DFT results

r2SCAN+rVV10 with HSE06 band edges gives a Ge atom occupying a Sb lattice site in Sr5Al2Sb6 [Pnma, no. 62] (position 8d, fractional coordinates 0.17, 0.56, 0.17, growth limit with the lowest E_form for this defect) (remark: further charges may be stable) a formation energy (EF = Eg/2) of 0.57 eV.
r2SCAN+rVV10 with HSE06 band edges gives a F atom occupying a Te lattice site in AgZnGaTe3 [Cm, no. 8] (2a (0.5, 0, 0.73), allowed μi giving the lowest defect ΔHf) a formation energy (EF = Eg/2) of 1.87 eV.
r2SCAN with HSE06 band edges predicts that a Se-on-N antisite in Hf2N2Se [P63/mmc, no. 194] (in the growth regime where the defect forms most readily) has a formation energy (EF = Eg/2) of 2.68 eV.
r2SCAN with HSE06 band edges predicts that an Al atom occupying a Zr lattice site in Bi2PdZrO6 [C2, no. 5] (in the growth regime where the defect forms most readily) (remark: further charges may be stable) has a formation energy (EF = Eg/2) of -0.06 eV.
r2SCAN with HSE06 band edges gives a N vacancy in Be2PN3 [Cmc21, no. 36] (Wyckoff position 8b at (0.16, 0.17, 0.38), most favourable chemical potential limit for the defect) (remark: further charges may be stable) a formation energy (EF = Eg/2) of 2.29 eV.
r2SCAN with HSE06 band edges gives a Se atom occupying a Cl lattice site in Hg2P3Cl [C2/c, no. 15] (in the growth regime where the defect forms most readily) a formation energy (EF = Eg/2) of 0.61 eV.
r2SCAN with HSE06 band edges predicts that an O atom occupying a P lattice site in marcasite-type FeP2 (in the growth regime where the defect forms most readily) has a formation energy (EF = Eg/2) of 2.61 eV.
r2SCAN with HSE06 band edges predicts that H in an interstitial position in delafossite CuInO2 [R-3m, no. 166] (in the growth regime where the defect forms most readily) (remark: further charges may be stable) has a formation energy (EF = Eg/2) of 1.37 eV.
r2SCAN+rVV10 with HSE06 band edges predicts that a vanadium atom occupying a Sn lattice site in Mg4SnSe6 [Cc, no. 9] (in the growth regime where the defect forms most readily) has a formation energy (EF = Eg/2) of 0.48 eV.
r2SCAN with HSE06 band edges gives N on P's site in BaP8 [P-1] (site 2i at 0.1 0.38 0.67, in the growth that favours it most) a formation energy (EF = Eg/2) of 1.17 eV.
r2SCAN with HSE06 band edges predicts that a Ga atom occupying an Al lattice site in FeAl3 [P42/mnm, no. 136] (Wyckoff position 4c at (0, 0.5, 0), growth conditions giving the defect its lowest formation energy) (remark: Its formation energy is below zero at every Fermi level, so either the crystal takes up this defect in bulk, or a competing phase that would limit it isn't listed) has a formation energy (EF = Eg/2) of -0.11 eV.
r2SCAN with HSE06 band edges predicts that a Li atom occupying a Cd lattice site in HgCd2O3 [R-3m, no. 166] (Δμ from equilibrium with the host's decomposition products) has a formation energy (EF = Eg/2) of 1.55 eV.
r2SCAN with HSE06 band edges gives interstitial Se in spinel MgSc2Se4 [Fd-3m] (in the growth that favours it most) a formation energy (EF = Eg/2) of 1.32 eV.
r2SCAN with HSE06 band edges predicts that a Mg atom occupying a Na lattice site in Na2PtH6 [Fm-3m, no. 225] (Δμ from equilibrium with the host's decomposition products) has a formation energy (EF = Eg/2) of 0.24 eV.
r2SCAN with HSE06 band edges gives Te on As's site in VRuAs [F-43m] (in the growth that favours it most) (remark: further charges may be stable) a formation energy (EF = Eg/2) of 0.87 eV.
r2SCAN+rVV10 with HSE06 band edges predicts that a Sn atom occupying an In lattice site in In3AlSb4 [I-42m, no. 121] (4d position, fractional coordinates 0, 0.5, 0.25, optimal growth conditions for forming this defect) has a formation energy (EF = Eg/2) of 0.21 eV.
r2SCAN with HSE06 band edges gives Li in an interstitial position in B1 YN (in the growth regime where the defect forms most readily) a formation energy (EF = Eg/2) of 1.42 eV.
r2SCAN+rVV10 with HSE06 band edges gives a vanadium atom occupying a Sc lattice site in BiScTe3 [R3m, no. 160] (in the growth regime where the defect forms most readily) a formation energy (EF = Eg/2) of 0.19 eV.
r2SCAN+rVV10 with HSE06 band edges predicts that a Te vacancy in MgZnTeSe [R3m, no. 160] (in the growth regime where the defect forms most readily) has a formation energy (EF = Eg/2) of 2.66 eV.
r2SCAN+rVV10 with HSE06 band edges gives a Zr atom occupying a La lattice site in La2MgZnTe5 [Cmc21, no. 36] (4a (0, 0.13, 0.38), allowed μi giving the lowest defect ΔHf) a formation energy (EF = Eg/2) of 1.10 eV.
r2SCAN with HSE06 band edges predicts that a S atom occupying a N lattice site in zincblende AlN (in the growth regime where the defect forms most readily) has a formation energy (EF = Eg/2) of 0.50 eV.
r2SCAN+rVV10 with HSE06 band edges gives a F atom occupying a S lattice site in Cu2MoS4 [P-42m, no. 111] (in the growth regime where the defect forms most readily) a formation energy (EF = Eg/2) of 1.45 eV.
r2SCAN+rVV10 with HSE06 band edges predicts that an Al atom occupying a Zn lattice site in Mg3ZnSe4 [P-43m, no. 215] (in the growth regime where the defect forms most readily) has a formation energy (EF = Eg/2) of -0.43 eV.
r2SCAN with HSE06 band edges predicts that P on C's site in Y4C7 [P21/c] (site 4e at 0.21 0.12 0.95, in the growth that favours it most) has a formation energy (EF = Eg/2) of 0.01 eV.